Computed values

| Formula | Space group | System | Theory | Remark | Result |
|---|---|---|---|---|---|
| CaS2 | No. 15 | - | r2SCAN+D3(BJ)-ATM | - | lowest zone-center optical phonon frequency (negative if imaginary) 97.53 cm^-1; mean high-frequency relative permittivity 5.919; orientationally averaged refractive index in the long-wavelength limit 2.433 |
| amorphous 77.8HfO2–6.7Ta2O5–11.1ZrO2–4.4La2O3 (mol%) | - | - | r2SCAN+rVV10 | a learned potential made the glass; this method failed its lab check; its conductivities tend to be low | κAF(600 K) 0.972 W m-1 K-1 |
| CaIn2As2 | No. 194 | - | r2SCAN+rVV10 and r2SCAN | - | electron polaron coupling constant α 0.167; polaron binding energy for electrons 4.7 meV; polaron effective mass m*p (electron) 0.058 m_0; αh 0.291; hole polaron stabilization energy 8.3 meV; average longitudinal optical (LO) phonon energy 28 meV |
| Ag2SiAs2 | No. 122 | - | hybrid DFT (HSE06) | - | calculated lowest direct bandgap 0.49 eV; bandgap calculated with spin–orbit coupling (SOC) 0.48 eV |
| MgPtGa | No. 194 | - | DFT (r2SCAN) | - | Pt 5d partial density of states at the Fermi level per eV per Pt atom 0.20; Ga 4s partial density of states at the Fermi level per eV per Ga atom 0.079; Ga 4p partial density of states at the Fermi level per eV per Ga atom 0.42 |
| AlAs0.9375Sb0.0625/In0.3125Al0.1875Ga0.5As, pseudomorphic on AlP0.5625Sb0.4375(001) | - | - | HSE06 + spin-orbit coupling | - | band offset CBM(second layer) − CBM(first layer) -0.249 eV; band offset VBM(first layer) − VBM(second layer) -0.329 eV; calculated Eg(first layer) 1.750 eV; calculated Eg(second layer) 1.172 eV |
| K2SrSnBr6 | R3 | Sb substituting for Sn, 1 in 4 | DFT (LDA) | - | net spin magnetisation per cell 1 μB; largest local spin magnetic moment μ_spin 0.679 μB |
| MgCd2Te3 | No. 9 | - | derived from G0W0 from HSE06 | - | Eg(G0W0) − Eg(HSE06) 0.51 eV |
| AlNbCN | P3m1 | - | DFT (r2SCAN) | - | formation energy per atom -0.6 eV per atom |
| MoIr4Al5 | No. 123 | - | DFT-PBEsol | - | lowest zone-center optical phonon frequency (negative if imaginary) 65.66 cm^-1 |
| RhNb8Mo3O32 | P1 | - | DFT (r2SCAN) | - | shear elastic modulus 54 GPa; tensile modulus 143 GPa |
| Mg2HgZn3Te6 | No. 156 | - | MACE-MPA-0 (machine-learned potential) | - | bulk modulus B 39 GPa |
| KTl2UCl8 | No. 10 | - | hybrid DFT (HSE06) | - | calculated bandgap 1.9 eV |
| Na3RuH7 | No. 136 | - | DFT (r2SCAN) | - | dE_g/dP 27.0 meV/GPa; calculated hydrostatic deformation potential of the gap (dE_g/dlnV) -0.83 eV; calculated volume deformation potential of the minimum direct band gap -0.85 eV; bulk modulus −V(∂P/∂V) 30.8 GPa |
| Sc3ZnN | No. 176 | - | DFT-PBEsol | - | lowest zone-center optical phonon frequency (negative if imaginary) 67.41 cm^-1 |
| HfTiS4 | No. 12 | hole-type charge carriers | r2SCAN + spin-orbit coupling | The undoped crystal's own electrons and holes change the coefficient by 10 μV/K or more up to 10¹⁸ per cm³ at 600 K and up to 10¹⁹ at 900 K, and the second set's often at heavier doping and lower temperature too. Those values hang on the gap, and on giving electrons and holes the same relaxation time. r2SCAN usually makes a gap too narrow. HSE06 gives these bands a gap of 1.09 eV | peak τ-scaled power factor σS²/τ at 300 K 15 ×10¹⁰ W/(m K² s); peak τ-scaled power factor σS²/τ at 600 K 40 ×10¹⁰ W/(m K² s); peak τ-scaled power factor σS²/τ at 900 K 69 ×10¹⁰ W/(m K² s) |